DFT results

RbCu2VS4 (Ama2) by r2SCAN+rVV10 → unit-cell volume 708.5 Å³, number of atoms in the cell 32
PbSb2O6 (P-31m) by PBE → volume of the unit cell (Z = 1) 136.4 Å³